When GaInAsSb in P222_1 is calculated with r2SCAN (remark: doubtful), the refractive index at a wavelength of 193 nm is 1.010.